Simulation summary

compound	symmetry	method	formation energy [eV/atom]
C19H15ClN2O	P-1	r2SCAN+rVV10	-0.01
Ni₆Be₅Zn₃	P4/mmm, No. 123	r2SCAN	-0.36
PbGe₄Si	P3m1, No. 156	MS2	0.20
ZrNb₃C₃	R3m, No. 160	HSE06	-0.69